First-principles data

We ran r²SCAN on SrNb2V2O11 (strontium niobium vanadium oxide) (R-3m, No. 166) and found that its electron density of states mass is 1.8 m_e, its effective density of conduction states at 300 K is 6.2e+19 per cm³, its distance to the next conduction band is 0.00 eV, its hole mass is 2.2 m_e, its hole density of states mass is 3.3 m_e and its effective density of valence states at 300 K is 1.5e+20 per cm³.
When K4Y3ScSe8 (potassium yttrium scandium selenide) (R-3m, No. 166) is calculated with r2SCAN+rVV10, the mean electron mass is 0.78 m_e.
When Ti6FeTe2 (titanium iron telluride) (P-62m, No. 189) is calculated with r²SCAN, the states at the Fermi level is 0.74 per eV per atom.
When AlPSe4 (C2/c, No. 15) is calculated with r2SCAN+rVV10, the gap slope with pressure is -189 meV/GPa, the calculated gap slope with log volume is 2.26 eV, the calculated least direct gap slope with log volume is 1.01 eV and the hydrostatic bulk modulus is 12.0 GPa.
When Ba2Pd12Bi7 intermetallic (P-3, No. 147) is calculated with r²SCAN, the field gradient Vzz (Ba) is 2.00 ×10²¹ V/m², the field gradient's asymmetry (Ba) is 0.00, the quadrupole coupling size (Ba) is 11.4 MHz and the highest NQR line (Ba) is 5.69 MHz.
We ran r2SCAN+rVV10 on indium gallium zinc tin oxide glass (In0.39Ga0.3Zn0.19Sn0.12O1.465) (remark: a learned potential made the glass) and found that its harmonic heat capacity (100 K) is 0.183 J/(g K), its harmonic heat capacity (150 K) is 0.266 J/(g K), its harmonic heat capacity (200 K) is 0.330 J/(g K), its harmonic heat capacity (250 K) is 0.377 J/(g K), its harmonic heat capacity (300 K) is 0.412 J/(g K) and its harmonic heat capacity (400 K) is 0.455 J/(g K).
When a neutral vacant Nb site in FeNbO4 (iron niobium oxide) (C2/m, No. 12) (Nb-rich) is calculated with r2SCAN+U, the change of net moment is 3 μB.
We ran r²SCAN on Co4GeAs3 (Pm) and found that its bulk modulus is 171 GPa.
We ran HSE on BaZrS4 (barium zirconium sulfide) (C2/c, No. 15) and found that its calculated band gap is 2.75 eV.
We ran r²SCAN on Ta3Ga (I-4) and found that its mean Bader basin volume (Ta) is 17.4 Å³ and its mean Bader basin volume (Ga) is 17.3 Å³.
We ran r²SCAN on ordered LaSn0.25Si0.75 (Cm, No. 8) and found that its shear modulus is 41.9 GPa, its Young's modulus is 103 GPa, its Poisson ratio is 0.23, its density is 5.74 g/cm³, its hydrostatic bulk modulus is 63.5 GPa and its universal anisotropy index is 0.37.
When Cr3Si (Pm-3n) is calculated with GGA-PBEsol, the lowest optical phonon at the zone centre (negative if imaginary) is 218.4 cm⁻¹.
We ran optPBE-vdW on CsCl-type HK (-1.2% biaxial strain in the (001) plane) and found that its energy relative to the unstrained cell is 1.219 meV/atom and its mean in-plane stress, positive in tension is -0.679 GPa.
When Np2Mo3Si4 (neptunium molybdenum silicide) (P2_1/c, No. 14) is calculated with r²SCAN, the net moment is 0.76 μB/atom.
We ran r2SCAN+rVV10 on La2SnBr8 (lanthanum tin bromide) (C2/m, No. 12) and found that its hole mass (at 34° from [101]) is 2.0 m_e, its hole mass (along b) is 5.5 m_e and its hole mass (at 16° from [10−1]) is 9.1 m_e.
We ran r2SCAN+rVV10 on BrIn7MoSb15Sn4Zn4(10-1) surface (P1, No. 1) and found that its surface energy is 0.58 J/m2.
When Pd3VS4 (palladium vanadium sulfide) (P-43m, No. 215) is calculated with r²SCAN, the states at the Fermi level per eV per atom of its element (Pd 4d) is 1.43, the states at the Fermi level per eV per atom of its element (V 3d) is 1.18 and the states at the Fermi level per eV per atom of its element (S 3p) is 1.06.
When AlAs(111)B deposited on AlP(111)A, lattice match 4 is calculated with HSE (remark: not checked against measurements), the valence offset (film less substrate) is 0.69 eV and the conduction offset (film less substrate) is 0.41 eV.
When ML SnSe2 in contact with CoSi2(110) is calculated with r2SCAN+rVV10 (remark: the sheet didn't stay whole), the unrelaxed work of separation is 3.431 J/m², the spacing is 1.935 Å, the work function of the contact is 5.038 eV and the change of vacuum level on adding the sheet is 0.370 eV.
We ran r²SCAN on Ta5Ga2As (tantalum gallium arsenide) (Fmmm, No. 69) and found that its permittivity at 633 nm (ε1) is 4.7 and its permittivity at 633 nm (ε2) is 23.
We ran PBEsol+DMFT on Cu2CrSiSe4 (Fmm2) and found that its largest lasting moment of a d shell in the paramagnet is 4.442 μB and its largest instantaneous moment of a d shell is 4.510 μB.
We ran HSE on V7Ru intermetallic (I4/mmm, No. 139) (-3% uniaxial strain along [001]) and found that its volume is 12.9 Å³/atom.
We ran r²SCAN on Ni3P (nickel phosphide) (P4_2/n, No. 86) and found that its bulk modulus is 220 GPa. As measured, Ni3P (schreibersite, I-4) has a bulk modulus of 195 GPa (298 K, isothermal, third-order Birch-Murnaghan fit, powder and single-crystal data, synchrotron XRD compression).
When the (101) surface of YAuAl3 (I4mm) (ending in Y over Al and, on the other side, ending in Al over Al and Au) is calculated with r²SCAN, the mean surface energy is 1.45 J/m² and the mean tensile surface stress averaged over directions is 1.7 N/m.
When Fe3Pt intermetallic (I4/mmm, No. 139) is calculated with r²SCAN, the colour CIELAB (L*) is 82, the colour CIELAB (a*) is 2, the colour CIELAB (b*) is 2 and the colour CIELAB (C*) is 3.
We ran r2SCAN+rVV10 on F8Ge2Zr (C2/m, No. 12) and found that its exfoliation energy is 14.3 meV/Å², its exfoliation energy is 44 meV/atom, its layer ionisation energy is 7.30 eV and its layer electron affinity is 2.31 eV.
We ran r²SCAN on FeGeS4Sn2 (P1, No. 1) and found that its shear modulus is 42 GPa and its Young's modulus is 104 GPa.
We ran r2SCAN with spin–orbit coupling on electrons in Mg2SnS4 (Pnma) and found that its Seebeck coefficient at 900 K (doping 1e+18 per cm³) is -698 μV/K, its Seebeck coefficient at 900 K (doping 1e+19 per cm³) is -500 μV/K, its Seebeck coefficient at 900 K (doping 1e+20 per cm³) is -302 μV/K and its Seebeck coefficient at 900 K (doping 1e+21 per cm³) is -110 μV/K.
When Ruddlesden-Popper Ba2ZrO4 (I4/mmm) is calculated with r²SCAN, the mean phonon frequency (Ba) is 100 cm-1, the mean phonon frequency (Zr) is 232 cm-1 and the mean phonon frequency (O) is 333 cm-1.
We ran GGA-PBEsol on a substitutional Cu impurity at the Cd site (site 3 of 3) in MgCd5S6 (magnesium cadmium sulfide) (R3, No. 146) (1 in 20) and found that its net spin moment of the cell is 0.994 μB and its largest spin moment on one atom is 0.313 μB.
We ran r2SCAN+rVV10 shifted to the HSE06 gap on N3O9Yb (P2_1/c, No. 14) and found that its refractive index at long wavelengths is 1.66, its electronic permittivity is 2.77, its refractive index at 589 nm is 1.69, its birefringence at long wavelengths is 0.130, its birefringence at 589 nm is 0.140 and its Abbe number is 38.
When As4Ga4HgSe (R3m, No. 160) is calculated with r²SCAN, the energy of formation is -0.41 eV/atom.